Simulation summary

| compound | space group | functional | result |
|---|---|---|---|
| CsSb₄O₆Br | No. 191 | r²SCAN+rVV10 | unit cell volume 273.4 Å³; number of atoms in the cell 12 |
| gallium sesquisulfide | No. 36 | PET-OMAD-S+D3(BJ) (machine-learned potential) | cell volume V 377.5 Å³; number of formula units Z 4; volume per atom 18.88 Å³ |
| potassium trifluoroberyllate | No. 4 | r²SCAN+rVV10 | cell volume V 129.8 Å³; number of atoms in the cell 10 |
| Sr4Sb2S | I4/mmm | vdW-DF2 | volume of the unit cell (14 atoms) 548.1 Å³ |
| Ga₃NiHf₂ | No. 166 | HSE06 | unit cell volume (hexagonal axes, 18 atoms) 286.3 Å³ |
| Sn₂CdPbSe₄ | No. 74 | PBEsol | cell volume V (32 atoms) 829.0 Å³ |
| Ba2AcAu3Si3 | P-6m2 | r²SCAN+rVV10 | unit cell volume 235.7 Å³; number of formula units Z 1 |
| GeSiS₃ | No. 14 | r²SCAN+D4 | cell volume V (20 atoms) 468.0 Å³ |
| PtS₆Cl₂ | No. 14 | vdW-DF3-opt2 | conventional cell volume (Z = 2) 471.2 Å³ |
| body-centered cubic niobium metal | - | r2SCAN | unit cell volume 36.02 Å³; number of atoms in the cell 2; volume per atom 18.01 Å³ |
| NbTeSe | R3m | optB86b-vdW | cell volume (hexagonal axes) 217.3 Å³; number of atoms in the cell 9; volume per atom 24.15 Å³ |
| VSr₃N₃ | No. 63 | PBEsol | unit cell volume (Z = 4) 512.5 Å³ |
| Ga₂Ru | No. 70 | B3LYP | cell volume V (24 atoms) 351.4 Å³; volume per atom 14.64 Å³ |
| Nb₂CN | No. 25 | PBEsol | unit cell volume (Z = 3) 129.4 Å³ |
| Pd₄Te | No. 114 | HSE12 | conventional cell volume 169.8 Å³; number of atoms in the cell 10 |
| cubic antiperovskite PdCu₃N | - | r2SCAN | volume of the unit cell (5 atoms) 57.05 Å³ |